According to r2SCAN, O<sub>19</sub>Sr<sub>7</sub>W<sub>4</sub> (space group No. 12) has a C<sub>46</sub> of 12.4 GPa.

According to r2SCAN, GeLa<sub>2</sub>Pd (space group No. 11) has a C<sub>44</sub> of 30.3 GPa, a C<sub>55</sub> of 18.6 GPa, a C<sub>66</sub> of 34.0 GPa, a C<sub>15</sub> of -1.4 GPa, a C<sub>25</sub> of -6.5 GPa and a C<sub>35</sub> of -12.8 GPa.